{"compound": "Si2(CN2)N2", "space_group": "Aea2", "method": "HSE06", "atomic volume [Å3/atom]": 13.2}